compound, symmetry, method, result
CdIn₂SnAs₃P, Cm, PET-OMat-S (machine-learned potential), unit cell volume (Z = 2) 460.3 Å³; volume per atom 28.77 Å³
ordered Sn₀.₁₂₅Ge₀.₂₅Si₀.₆₂₅, Pmm2, GFN1-xTB (tight binding), unit cell volume 189.3 Å³; number of atoms in the cell 8
Sr₂TeI₂, R3̄m, HSE06+D3, "unit cell volume (hexagonal axes, 15 atoms) 643.3 Å³"
LaRu₂Si₂N, I4/mmm, optB88-vdW, unit cell volume 196.1 Å³; number of atoms in the cell 12